{"compound": "SiO2 (101) (I-42d)/cubic GaN (110) stack", "method": "r2SCAN+rVV10", "shortest distance across [Å]": 1.75}